DFT results

Fm-3m Cu(110) on P42/mnm GeO2(110); r2SCAN+rVV10 with HSE06 band edges (remark: this method failed a lab check: a barrier's change between two metals on one substrate); barrier height Φ_Bn: 0.611 eV; barrier height Φ_Bp: 3.14 eV
IrSi on Si(111), with F segregation; r2SCAN with HSE06 band edges (remark: this method failed its lab check); barrier height Φ_Bn: 0.77 eV; barrier height Φ_Bp: 0.35 eV
1L-WSSe (S side down) supported on NbS2; r2SCAN+rVV10 with HSE06 band edges (remark: this method failed a lab check: a barrier's change between two contacts, against spectra); barrier height Φ_Bn: 1.77 eV; barrier height Φ_Bp: 0.16 eV
Ir2Si on GaAs(100); r2SCAN with HSE06 band edges (remark: this method failed its lab check); barrier height Φ_Bn: 0.74 eV; barrier height Φ_Bp: 0.48 eV
V on Si(111); r2SCAN with HSE06 band edges; barrier height Φ_Bn: 0.54 eV; barrier height Φ_Bp: 0.58 eV [observed: V on Si: Schottky barrier for electrons = 0.7 eV (n-type)]
hexagonal Mo2GaC(0001)/rhombohedral CrBr3(0001) contact; r2SCAN+rVV10 with HSE06 band edges (remark: this method failed a lab check: a barrier's change between two metals on one substrate); barrier height Φ_Bn: 0.774 eV; barrier height Φ_Bp: 2.23 eV
PdBi2 on AlGaAs2(001); r2SCAN with HSE06 band edges (remark: this method failed its lab check); barrier height Φ_Bn: 1.04 eV; barrier height Φ_Bp: 0.70 eV
cubic LaNi2(100)/hexagonal AlN(11-20) contact; r2SCAN+rVV10 with HSE06 band edges (remark: this method failed a lab check: a barrier's change between two metals on one substrate); barrier height Φ_Bn: 2.57 eV; barrier height Φ_Bp: 3.08 eV
hexagonal Nb2GaC(0001)/rhombohedral RbErS2(0001) contact; r2SCAN+rVV10 with HSE06 band edges (remark: this method failed a lab check: a barrier's change between two metals on one substrate; 4f levels left out); barrier height Φ_Bn: 2.89 eV; barrier height Φ_Bp: 0.273 eV
Fm-3m Ag(111) on Cmc21 Si2N2O(010); r2SCAN+rVV10 with HSE06 band edges (remark: this method failed a lab check: a barrier's change between two metals on one substrate); barrier height Φ_Bn: 4.31 eV; barrier height Φ_Bp: 2.34 eV
cubic TaC(100)/hexagonal K3Bi(0001) contact; r2SCAN+rVV10 with HSE06 band edges (remark: this method failed a lab check: a barrier's change between two metals on one substrate); barrier height Φ_Bn: -0.120 eV
tetragonal TiAl(001)/chalcopyrite MgGeAs2(110) contact; r2SCAN+rVV10 with HSE06 band edges (remark: this method failed a lab check: a barrier's change between two metals on one substrate); barrier height Φ_Bn: 0.641 eV; barrier height Φ_Bp: 0.872 eV
fcc Pt(100)/h-YInO3(10-10) contact; r2SCAN+rVV10 with HSE06 band edges (remark: this method failed a lab check: a barrier's change between two metals on one substrate); barrier height Φ_Bn: 1.12 eV; barrier height Φ_Bp: 2.45 eV
hexagonal Co(0001)/antifluorite Na2Te(111) contact; r2SCAN+rVV10 with HSE06 band edges (remark: this method failed a lab check: a barrier's change between two metals on one substrate); barrier height Φ_Bn: -0.105 eV; barrier height Φ_Bp: 2.83 eV
Tl on ZnS(110); r2SCAN with HSE06 band edges (remark: this method failed a lab check: a barrier's change between two contacts on one III–V crystal; this method failed a lab check: a barrier's change between two nitrides or other such compounds on Si or Ge); barrier height Φ_Bn: 1.74 eV; barrier height Φ_Bp: 1.62 eV
Fm-3m Pt(111) on R-3m NaTlO2(10-14); r2SCAN+rVV10 with HSE06 band edges (remark: this method failed a lab check: a barrier's change between two metals on one substrate); barrier height Φ_Bn: -0.219 eV; barrier height Φ_Bp: 2.05 eV
ScNi on AlN(000-1); r2SCAN with HSE06 band edges (remark: this method failed its lab check); barrier height Φ_Bn: 1.51 eV; barrier height Φ_Bp: 4.09 eV
TaIr3 on 6H-SiC(0001); r2SCAN with HSE06 band edges (remark: this method failed its lab check); barrier height Φ_Bn: 1.75 eV; barrier height Φ_Bp: 1.15 eV
V3Si on Ge(100); r2SCAN with HSE06 band edges; barrier height Φ_Bn: 0.64 eV; barrier height Φ_Bp: 0.01 eV
interface between Sb(0001) and Y2SiO5(001); r2SCAN+rVV10 with HSE06 band edges; barrier height Φ_Bn: 3.72 eV
YAu on 6H-SiC(0001); r2SCAN with HSE06 band edges (remark: this method failed its lab check); barrier height Φ_Bn: 1.29 eV; barrier height Φ_Bp: 1.62 eV
Nb on InP(110); r2SCAN with HSE06 band edges (remark: this method failed a lab check: a barrier's change between two contacts on one III–V crystal; this method failed a lab check: a barrier's change between two nitrides or other such compounds on Si or Ge); barrier height Φ_Bn: 0.44 eV; barrier height Φ_Bp: 0.90 eV
hexagonal C(0001)/cubic CeO2(111) contact; r2SCAN+rVV10 with HSE06 band edges (remark: this method failed a lab check: a barrier's change between two metals on one substrate); barrier height Φ_Bn: 1.07 eV; barrier height Φ_Bp: 2.40 eV
interface between Si0.6B0.4O1.8 and 4H-SiC; r2SCAN with hybrid band edges (remark: a learned potential made the glass; this method failed a lab check: barrier for electrons); conduction-band edge of Si0.6B0.4O1.8 above that of 4H-SiC: 3.372 eV
tetragonal Mn2Au(001)/chalcopyrite AgGaTe2(101) contact; r2SCAN+rVV10 with HSE06 band edges (remark: this method failed a lab check: a barrier's change between two metals on one substrate); barrier height Φ_Bn: 0.66 eV; barrier height Φ_Bp: 0.39 eV
TiSi2 on GaSb(001); r2SCAN with HSE06 band edges (remark: this method failed a lab check: a barrier's change between two contacts on one III–V crystal; this method failed a lab check: a barrier's change between two nitrides or other such compounds on Si or Ge); barrier height Φ_Bn: 0.334 eV; barrier height Φ_Bp: 0.203 eV
V3Si on O-terminated diamond(111); r2SCAN with HSE06 band edges (remark: this method failed its lab check); barrier height Φ_Bn: 3.38 eV; barrier height Φ_Bp: 1.91 eV
1L-PdSe2 supported on Ti(0001); r2SCAN+rVV10 with HSE06 band edges (remark: the sheet didn't stay whole; this method failed a lab check: a barrier's change between two contacts, against spectra); barrier height Φ_Bn: 1.08 eV; barrier height Φ_Bp: 1.17 eV
Ta5Si3 on Si(100), with Pd segregation; r2SCAN with HSE06 band edges (remark: this method failed its lab check); barrier height Φ_Bn: 0.56 eV; barrier height Φ_Bp: 0.56 eV
NbC on Cd2SeTe(110); r2SCAN with HSE06 band edges (remark: this method failed a lab check: a barrier's change between two contacts on one III–V crystal; this method failed a lab check: a barrier's change between two nitrides or other such compounds on Si or Ge); barrier height Φ_Bn: 0.0915 eV; barrier height Φ_Bp: 1.00 eV
Ni on CdZnTe2(001); r2SCAN with HSE06 band edges (remark: this method failed a lab check: a barrier's change between two contacts on one III–V crystal; this method failed a lab check: a barrier's change between two nitrides or other such compounds on Si or Ge); barrier height Φ_Bn: 0.78 eV; barrier height Φ_Bp: 0.69 eV
trigonal SiTe2(10-10)/orthorhombic BaB2Se6(001) contact; r2SCAN+rVV10 with HSE06 band edges (remark: this method failed a lab check: a barrier's change between two metals on one substrate); barrier height Φ_Bn: 1.54 eV; barrier height Φ_Bp: 1.05 eV